DFT results

| Formula | Symmetry | Case | Method | Result |
|---|---|---|---|---|
| B₄Co₃Fe(012) | No. 6 | - | r2SCAN | adsorption energy of H2O by r2SCAN -0.67 eV; adsorption energy of NH3 by r2SCAN -1.05 eV; adsorption energy of H2O less that of NH3 by r2SCAN 0.39 eV |
| BeLuPt₂ | No. 63 | - | r2SCAN | resistivity times mean free path along worst axis 22.1 ×10⁻¹⁶ Ω m² |
| BiCs₂F₆Tl | No. 225 | - | r2SCAN | electrons per atom (filled shells, Cs 5p) 5.9; band centre from the valence band top (filled shells, Cs 5p) -8.24 eV; electrons per atom (filled shells, Tl 6s) 1.9; band centre from the valence band top (filled shells, Tl 6s) -3.16 eV; electrons per atom (filled shells, Tl 6p) 0.5; band centre from the valence band top (filled shells, Tl 6p) -4.81 eV |
| Bi₂MnSe₄ | No. 12 | - | r2SCAN+rVV10 | band centre from the valence band top (filled shells, Se 4p) -2.81 eV |
| PPt₃Se₄Y₈ | No. 166 | neutral Se-site vacancy (site 2 of 2), 32-atom cell | HSE06 | density of states within about 0.4 eV of the Fermi level 0.570 states/eV per atom |
| Ba₁₂Ca₆Sr | No. 148 | - | r2SCAN | log moment slope with log volume -0.14; hydrostatic bulk modulus 10.1 GPa |
| CoMn2Te4 | Fd-3m | - | r2SCAN | states at the Fermi level per eV per atom of its element (Co 3d) 0.92; states at the Fermi level per eV per atom of its element (Mn 3d) 0.20; states at the Fermi level per eV per atom of its element (Te 5s) 0.013; states at the Fermi level per eV per atom of its element (Te 5p) 0.43 |
| Fe₃Hf₂Ir | No. 166 | - | r2SCAN | resistivity times mean free path along worst axis 14.8 ×10⁻¹⁶ Ω m²; spin polarisation of current 6 % |